Calculated properties

a-As33Si17Se26.5Te23.5
functional: HSE06
remark: a learned potential made the glass
calculated band gap excluding tail states: 1.934 eV

a-As27S39.4Se33.6
functional: HSE06
remark: a learned potential made the glass
calculated band gap excluding tail states: 2.409 eV

a-As27Si5S55.8Te12.2
functional: r2SCAN+D3
remark: a learned potential made the glass
calculated band gap excluding tail states: 1.786 eV